{"compound": "MnCuAl", "space_group": "P4/nmm", "method": "r²SCAN", "magnetic moment [μB/atom]": 0.00}
{"compound": "HfSe", "space_group": "P-6m2, #187", "method": "r²SCAN", "magnetic moment [μB/atom]": 0.00}
{"compound": "PrReOsSi2", "space_group": "I-4m2, #119", "method": "r²SCAN", "remark": "4f moments left out; the magnetic order is undecided", "magnetic moment [μB/atom]": 0.06}
{"compound": "Bi15Po2O16Cl15", "space_group": "P4mm", "method": "HSE06+D3", "magnetic moment [μB/atom]": 0.00}
{"compound": "Co5Ag3", "space_group": "Pmm2, #25", "method": "r²SCAN", "magnetic moment [μB/atom]": 1.17}
{"compound": "Ti3RuPd2", "space_group": "P4/mmm, #123", "method": "r²SCAN", "magnetic moment [μB/atom]": 0.00}
{"compound": "BaPuS3", "space_group": "Pnma, #62", "method": "r2SCAN+rVV10", "magnetic moment [μB/atom]": 0.80}
{"compound": "CoPdSn4", "space_group": "P4/mmm, #123", "method": "r²SCAN", "magnetic moment [μB/atom]": 0.00}
{"compound": "NaMg2TiF8", "space_group": "Cmmm, #65", "method": "r2SCAN+U", "magnetic moment [μB/atom]": 0.08}
{"compound": "MgZnO2", "space_group": "I41/amd", "method": "r²SCAN", "magnetic moment [μB/atom]": 0.00}
{"compound": "Sc2W3N6", "space_group": "P63/mmc, #194", "method": "r²SCAN", "magnetic moment [μB/atom]": 0.00}
{"compound": "Ti3Cu", "space_group": "Fm-3m, #225", "system": "on the lattice of Ti3Ir", "method": "LAK", "remark": "doubtful: the cells may be in different spin or electronic states, so their differences needn't come from the stated change", "magnetic moment [μB/atom]": 1.24}
{"compound": "LaAl5", "space_group": "P6/mmm, #191", "method": "r2SCAN+rVV10", "magnetic moment [μB/atom]": 0.00}
{"compound": "Cs2LiCu3F12", "space_group": "R-3m, #166", "method": "r²SCAN", "magnetic moment [μB/atom]": 0.00}
{"compound": "chalcopyrite MgGeSb2", "method": "r²SCAN", "magnetic moment [μB/atom]": 0.00}
{"compound": "NbMoSn2", "space_group": "P-1, #2", "method": "r²SCAN", "magnetic moment [μB/atom]": 0.00}
{"compound": "ScNiB4", "space_group": "Pbam, #55", "method": "r²SCAN", "magnetic moment [μB/atom]": 0.00}
{"compound": "Cu3AsS4", "space_group": "P-43m, #215", "method": "r²SCAN", "magnetic moment [μB/atom]": 0.00}
{"compound": "Y6CuSb2", "space_group": "P-62m", "method": "r2SCAN+rVV10", "magnetic moment [μB/atom]": 0.59}
{"compound": "CuMnGaS3", "space_group": "Cm, #8", "method": "r2SCAN+rVV10", "magnetic moment [μB/atom]": 0.00}
{"compound": "ZnCo2HfO6", "space_group": "R3, #146", "method": "r2SCAN+U", "magnetic moment [μB/atom]": 0.00}
{"compound": "Heusler Rh2MnGe", "method": "HSEsol", "magnetic moment [μB/atom]": 1.26, "measured": "saturation moment per atom = 1.16 μB (L2_1 Heusler)"}
{"compound": "Ba4Al6O12(O2)", "space_group": "Cmc21, #36", "method": "r²SCAN", "magnetic moment [μB/atom]": 0.00}
{"compound": "Sc2MnGa8", "space_group": "P4/mmm, #123", "method": "r²SCAN", "magnetic moment [μB/atom]": 0.00}